Calculated properties

When Al$_{4}$Au$_{2}$Pd (space group R$\bar{3}$m) is calculated with vdW-DF-C09, the unit cell volume (hexagonal axes) is 380.0 Å³ and the number of atoms in the cell is 21.
When BaLaLiO$_{6}$Te (space group F$\bar{4}$3m) is calculated with r2SCAN, the unit cell volume (Z = 4) is 512.0 Å³.
When BiCl$_{3}$Hg (space group P$\bar{1}$) is calculated with r²SCAN+rVV10, the unit cell volume is 267.9 Å³, the number of formula units Z is 2 and the volume per atom is 26.79 Å³.
We ran r²SCAN+U+rVV10 on K2V2HCl5 (space group Amm2) and found that its unit cell volume (Z = 2) is 457.8 Å³.
We ran r²SCAN+U on CaO$_{4}$U (space group R$\bar{3}$m) and found that its unit cell volume (hexagonal axes) is 229.3 Å³ and its number of formula units Z is 3.
We ran PBE on Ge$_{9}$Pb (space group Imm2) and found that its unit cell volume (Z = 2) is 511.6 Å³ and its volume per atom is 25.58 Å³.
When IrPtW$_{2}$ (space group Pmm2) is calculated with r2SCAN, the unit cell volume (4 atoms) is 60.13 Å³.
When AuCoS$_{2}$ (space group R$\bar{3}$m) is calculated with SCAN+rVV10, the unit cell volume (hexagonal axes) is 198.9 Å³ and the number of atoms in the cell is 12.